DFT results

Formula; Space group; Functional; Remark; Result
calcium gallium oxide Ca4Ga6O13; I-43m, cubic; MACE-MPA-0 (machine-learned potential); -; "unit-cell volume 754.4 Å³; number of atoms in the cell 46"
Ti-Mg compound TiMg; R-3m, rhombohedral; PBEsol; -; unit cell volume (hexagonal axes, Z = 3) 111.4 Å³
silver indium sulfide AgIn2S4; Fd-3m, cubic; r²SCAN; -; unit cell volume (56 atoms) 1266 Å³
ZnCu2SiSe4; Pna21, orthorhombic; HSE06; -; "volume of the conventional unit cell 689.9 Å³; number of formula units Z 4"
V-Ni compound V6Ni7; R-3m, rhombohedral; r²SCAN; -; unit-cell volume (hexagonal axes, Z = 3) 460.2 Å³
zinc-blende BAs; -; GFN1-xTB (tight binding); -; volume of the unit cell (Z = 4) 104.5 Å³
Ni-Mg compound Ni3Mg; I4/mmm, tetragonal; MACE-MPA-0 (machine-learned potential); -; "unit cell volume (8 atoms) 97.58 Å³; volume per atom 12.20 Å³"
GaSi3; C2/m; r²SCAN; -; unit cell volume (160 atoms) 3226 Å³
C2H6Cl2SO; P21, monoclinic; rVV10; -; "unit cell volume 301.6 Å³; number of atoms in the cell 24"
yttrium aluminum oxide Y3AlO; Pm-3m, cubic; optB86b-vdW; -; "volume of the unit cell 103.7 Å³; number of atoms in the cell 5"
InSeO3F; P21/m; r2SCAN+rVV10; -; "unit cell volume 177.6 Å³; number of formula units Z 2"
scandium tin selenide Sc2SnSe; R-3m, rhombohedral; r2SCAN-L; doubtful: it relaxed to a cell whose proportions differ from the given one's by over 8%; "unit-cell volume (hexagonal axes) 275.5 Å³; number of formula units Z 3"
Li6LaAs3; P63mc; r²SCAN; -; "unit cell volume 740.4 Å³; number of formula units Z 4"
gold indium oxide AuInO2; R-3m, rhombohedral; HSE06; -; "unit cell volume (hexagonal axes) 176.9 Å³; number of atoms in the cell 12; volume per atom 14.74 Å³"
sodium indium tungsten oxide NaInW2O8; P2/c, monoclinic; r²SCAN; -; "unit-cell volume 296.2 Å³; number of formula units Z 2"
Sb3GaSe2S2Te2; Cm; rVV10; -; "volume of the conventional unit cell (20 atoms) 574.1 Å³; volume per atom 28.71 Å³"
δ-NbN; -; r2SCAN+D3; -; volume of the unit cell (8 atoms) 84.88 Å³
β-pyrochlore Os2RbO6; -; vdW-DF2; -; "unit cell volume 1113 Å³; number of formula units Z 8"
CrPO5; P4/n; PBEsol; -; volume of the unit cell (Z = 2) 168.6 Å³
Ba4Sr2Te3S3; Cm; PET-OMat-S (machine-learned potential); -; conventional cell volume (24 atoms) 885.5 Å³
AlPS3; C2/m, monoclinic; r2SCAN+D3(BJ); -; unit cell volume (Z = 4) 443.3 Å³
MgGeO3; C2221, orthorhombic; r²SCAN; -; "cell volume (20 atoms) 278.6 Å³; volume per atom 13.93 Å³"
Ta3AuC2Sb; P21/m; PBEsol; -; "unit cell volume 208.6 Å³; number of atoms in the cell 14; volume per atom 14.90 Å³"
C16H14N4NiO6S4; P-1, triclinic; r2SCAN+rVV10; -; unit cell volume (45 atoms) 476.6 Å³
hafnium titanium carbide Hf2TiC3; P-3m1, trigonal; PBEsol; -; "cell volume (Z = 1) 68.79 Å³; volume per atom 11.46 Å³"
Cs2CaSnCl6; Fm-3m; r2SCAN+rVV10; -; "conventional cell volume 1302 Å³; number of atoms in the cell 40"
Mo-Ru-Al compound MoRu4Al3; Cmmm, orthorhombic; PET-MAD-S 1.6 (machine-learned potential); -; "volume of the unit cell 437.8 Å³; number of formula units Z 4"
nickel palladium antimonide Ni2PdSb; I4/mmm, tetragonal; r²SCAN; -; volume of the unit cell (16 atoms) 221.6 Å³
CaGeSe2O8; R-3m, rhombohedral; LDA; -; "volume of the conventional unit cell (hexagonal axes) 458.5 Å³; number of atoms in the cell 36; volume per atom 12.74 Å³"
magnesium ruthenium osmium boride Mg8Ru5Os3B32; Pm, monoclinic; r2SCAN+rVV10; -; "unit cell volume 448.8 Å³; number of atoms in the cell 48"
In5P2As3; I-4m2, tetragonal; GFN1-xTB (tight binding); -; "cell volume 548.8 Å³; number of formula units Z 2"
calcium magnesium antimonide CaMg5Sb4; P-3m1, trigonal; rSCAN; -; "volume of the unit cell 273.6 Å³; number of formula units Z 1"